| Crystal | Space group | System | Method | Remark | Result |
|---|---|---|---|---|---|
| La12Pd5In | No. 71 | - | r2SCAN | - | principal EFG component V_zz at the In site 2.92 ×10²¹ V/m²; In quadrupolar asymmetry parameter η_Q 0.52; In NQCC (absolute value) 54.5 MHz; highest nuclear quadrupole resonance frequency of indium 8.88 MHz |
| K2RaAm2O7 | No. 139 | - | HSE06 | - | calculated band-gap energy 2.9 eV |
| La4O3Br4 | Pmm2 | - | r2SCAN | - | formation energy per atom -3.0 eV atom⁻¹ |
| Na4Y3BiS8 | No. 166 | - | HSE06 | - | calculated band-gap energy 3.2 eV |
| Ca2Sb | No. 139 | p-type transport | HSE06 with spin–orbit coupling | - | thermoelectric power (TEP) at 900 K with doping of 1e+18 per cubic centimetre -180 μV K⁻¹; thermoelectric power (TEP) at 900 K with doping of 1e+19 per cubic centimetre -136 μV K⁻¹; thermoelectric power (TEP) at 900 K with doping of 1e+20 per cubic centimetre 213 μV K⁻¹; thermoelectric power (TEP) at 900 K with doping of 1e+21 per cubic centimetre 162 μV K⁻¹ |
| ScNi3As2 | No. 12 | - | r2SCAN | - | ω_p 2.31 eV; √⟨v_F²⟩ 2.37 ×10⁵ m/s; ρ·λ 23.6 ×10⁻¹⁶ Ω m²; ω_p,min 1.75 eV; maximum Drude plasma frequency 2.95 eV; ρ × λ (best axis) 16.4 ×10⁻¹⁶ Ω m² |
| skutterudite IrAs3 | - | excess electron self-trapped as a small polaron | r2SCAN | no self-trapped carrier was found | polaron self-trapping energy 0.00 eV |
| Li6USe6 | No. 166 | - | r²SCAN+rVV10 | - | convex hull distance ΔE_hull 93 meV/atom; crystal binding energy relative to isolated atoms 3.72 eV atom⁻¹; density 3.87 g cm⁻³; formation energy with SOC -1.281 eV atom⁻¹ |
| AgAsTeO6 | P-31c | interstitial As, in equilibrium with the phases into which the crystal would decompose | r²SCAN with HSE06 band edges | further charges may be stable | formation energy with the Fermi level at midgap 4.08 eV |
| Zn2GaTaN4 | No. 31 | - | HSE06 | - | calculated band-gap energy 3.9 eV |
| ErHP4O12 | No. 14 | - | r2SCAN | 4f levels left out | convex hull distance ΔE_hull 0.0 meV/atom; density 3.54 g cm⁻³ |
| TiSb2 | No. 12 | - | r2SCAN | - | volume-specific absorption cross-section σ_abs/V of a small sphere in H₂O (400–700 nm) 9.7 μm²/μm³; volume-specific absorption cross-section σ_abs/V of a small sphere in H₂O (700–1350 nm) 5.0 μm²/μm³ |
| C15 TaCo2 | No. 227 | - | r2SCAN | - | largest local moment 1.52 μB; μ_0M_s 0.95 T; magnitude of the spin polarisation P at the Fermi energy 28 %; energy advantage of parallel spin alignment over the best alternative arrangement 35 meV per magnetic atom |
| Ti3Sn | Cmcm | (001) surface, ending in Ti3Sn over Ti3Sn | r2SCAN | - | outward relaxation of surface Sn atoms relative to the slab center 0.23 Å |
| AgGeTe3 | No. 9 | - | r²SCAN+rVV10 | - | calculated direct gap E_g^dir 0.96 eV; calculated electronic band gap E_g with SOC included 0.59 eV |
| BaS3 | No. 113 | Br-for-S substitution (Br_S), site 4e at 0.18 0.68 0.48 | r²SCAN+rVV10 with HSE06 band edges | - | number of unpaired electrons in the +1 charge state 0.00; number of unpaired electrons in the 0 charge state 1; number of unpaired electrons in the -1 charge state 0.00 |
| Ga6Cr4Se15 | Cm | - | r²SCAN shifted to the HSE06 gap | - | RI (λ = 589 nm, ⊥ ab plane) 3.08; refractive index n along [100] at λ = 589 nm 3.34; refractive index for 589 nm light polarised parallel to the b-axis 3.44 |
| GeO2 | No. 33 | - | r2SCAN | - | average volume of germanium atoms by Bader partitioning 7.9 Å3; average volume of oxygen atoms by Bader partitioning 18.7 Å3 |
| Cu10Ge3 | P63 | - | r2SCAN | - | ω_p 5.26 eV; √⟨v_F²⟩ 8.08 ×10⁵ m/s; ρ·λ 15.0 ×10⁻¹⁶ Ω m²; ω_p,min 5.04 eV; maximum Drude plasma frequency 5.37 eV; ρ × λ (best axis) 14.8 ×10⁻¹⁶ Ω m² |
| Ga–Ge–Se glass (11 at.% Ga, 40 at.% Ge and 49 at.% Se) | - | - | r²SCAN+rVV10 | a learned potential made the glass | density 4.84 g cm⁻³ |
| ordered Hg0.25Zn0.75Te | No. 8 | - | HSE06 | - | density 6.165 g cm⁻³; average nearest-neighbour interatomic distance 2.684 Å; lattice parameter a 16.39 Å; lattice parameter b 4.408 Å; unit cell dimension c 7.638 Å; lattice angle β of the conventional cell 117.6 deg |
| VWB2 | Amm2 | - | PBEsol | - | volume per atom 10 Å³/atom |
| HfZrTiN2 | No. 160 | - | HSEsol | - | volume per atom 13 Å³/atom |
| cubic ZnSe(110)/tetragonal SrMoO4(001) interface, fit 2 | - | - | r²SCAN+rVV10 | - | work per unit area to separate the interface into two free surfaces 0.465 J m⁻²; shortest interfacial contact distance 2.12 Å; potential step due to the interface dipole 0.798 eV |